Calculated properties

Task: estimate the DFT-LDA result for ZnBiI (space group Cmcm).
Answer: unit cell volume 409.6 Å³ and number of formula units Z 4

Task: estimate the r2SCAN meta-GGA result for PbAl2O4 (space group Ama2).
Answer: unit-cell volume 398.4 Å³ and number of formula units Z 4

Q: What does r2SCAN+U give for PbNi6Mn2Te3O18 (space group P6_3/m)?
A: The cell volume is 662.4 Å³ and the number of formula units Z is 2.

Task: estimate the r2SCAN meta-GGA result for CsAg2F7 (space group Pbcn).
Answer: cell volume (Z = 4) 755.6 Å³ and volume per atom 18.89 Å³

Q: What does r2SCAN meta-GGA give for Na3CuNb2Sb2O12 (space group P-1)?
A: The volume of the conventional unit cell is 530.0 Å³, the number of formula units Z is 2 and the volume per atom is 13.25 Å³.

Q: What does r2SCAN meta-GGA give for Cs4SrPb3F12 (space group Im-3m)?
A: The unit cell volume (Z = 2) is 894.4 Å³ and the volume per atom is 22.36 Å³.

Q: What does TPSS give for Ti3Nb3W2Al4 (space group I4/mmm)?
A: The volume of the conventional unit cell (Z = 2) is 391.6 Å³.

Task: estimate the r2SCAN+SOC result for HfScAg8 (space group P4/m).
Answer: unit-cell volume (10 atoms) 176.6 Å³

Q: What does r2SCAN meta-GGA give for CaMg2Sb2 (space group P-3m1)?
A: The unit cell volume is 142.3 Å³ and the number of formula units Z is 1.

Task: estimate the DFT (PBE) result for GaBi (space group Pm-3m).
Answer: volume of the conventional unit cell 51.56 Å³ and number of formula units Z 1

Task: estimate the MACE-MPA-0+D3(BJ) (machine-learned potential) result for AlBN2 (space group Pmm2) (remark: doubtful: it relaxed to a cell whose proportions differ from the given one's by over 8%).
Answer: volume of the unit cell (Z = 4) 199.5 Å³ and volume per atom 12.47 Å³

Q: What does WC give for Ti4PbSiN2 (space group P2/m)?
A: The cell volume V is 110.2 Å³ and the number of atoms in the cell is 8.

Q: What does r2SCAN meta-GGA give for CaGd2O4 (space group Cmcm)?
A: The cell volume is 411.0 Å³ and the number of formula units Z is 4.

Task: estimate the DFT (PBEsol) result for Ir2Sn3 (space group C2/c).
Answer: unit cell volume (20 atoms) 427.0 Å³ and volume per atom 21.35 Å³

Q: What does r2SCAN meta-GGA give for Tb2IrZn (space group P21/m)?
A: The cell volume (Z = 2) is 177.7 Å³.

Q: What does HSE06 hybrid DFT give for Mg2NaAlSe4 (space group I-42m)?
A: The conventional cell volume is 422.1 Å³, the number of atoms in the cell is 16 and the volume per atom is 26.38 Å³.

Task: estimate the r2SCAN meta-GGA result for TiW (space group Pm-3m).
Answer: unit cell volume (Z = 1) 31.83 Å³

Q: What does PET-OMAD-S+D3(BJ) (machine-learned potential) give for Mo2W2Se7S (space group Cm)?
A: The unit-cell volume is 443.1 Å³ and the number of formula units Z is 2.

Q: What does r2SCAN+D3(BJ) give for Sb3TeS2 (space group P-3m1)?
A: The unit-cell volume (12 atoms) is 334.1 Å³ and the volume per atom is 27.84 Å³.

Task: estimate the r2SCAN+D3(BJ)-ATM result for BaMgAl2Ga (space group F222).
Answer: unit cell volume 488.0 Å³ and number of formula units Z 4

Task: estimate the SevenNet-0 (machine-learned potential) result for LiFeP (space group P4/nmm).
Answer: unit cell volume 81.36 Å³, number of formula units Z 2 and volume per atom 13.56 Å³

Task: estimate the r2SCAN meta-GGA result for Zr3NiP2 (space group Pnma).
Answer: unit cell volume (24 atoms) 402.5 Å³

Q: What does SevenNet-l3i5 (machine-learned potential) give for MnCoNiGe (space group F-43m)?
A: The unit cell volume is 190.8 Å³ and the number of formula units Z is 4.

Task: estimate the CHGNet 0.3.0 (machine-learned potential) result for Ge3SiO8 (space group C2/m).
Answer: conventional cell volume 223.0 Å³ and number of formula units Z 2

Q: What does r2SCAN meta-GGA give for KMgBi (space group P4/nmm)?
A: The unit-cell volume is 201.9 Å³ and the number of formula units Z is 2.

Task: estimate the r2SCAN meta-GGA result for LiRh2AsO6 (space group C2/m).
Answer: conventional cell volume 224.2 Å³ and number of formula units Z 2

Q: What does BEEF-vdW give for RhPtAg (space group P2/m)?
A: The unit cell volume (6 atoms) is 96.30 Å³.

Q: What does r2SCAN+D3(BJ) give for PtV2Te6 (space group C2/m)?
A: The volume of the unit cell is 465.8 Å³, the number of formula units Z is 2 and the volume per atom is 25.88 Å³.

Q: What does HSE06+D3 give for PbBeF4 (space group P2_1)?
A: The unit-cell volume (12 atoms) is 157.1 Å³.

Q: What does r2SCAN meta-GGA give for YPt2Ga2 (space group I4/mmm)?
A: The unit-cell volume is 185.8 Å³, the number of formula units Z is 2 and the volume per atom is 18.58 Å³.

Q: What does PET-OMat-S (machine-learned potential) give for C15 HfNi2 (space group Fd-3m)?
A: The volume of the conventional unit cell is 328.9 Å³, the number of atoms in the cell is 24 and the volume per atom is 13.70 Å³.

Q: What does r2SCAN meta-GGA give for Zr2CuAl8 (space group P4/mmm)?
A: The cell volume V (11 atoms) is 184.1 Å³ and the volume per atom is 16.74 Å³.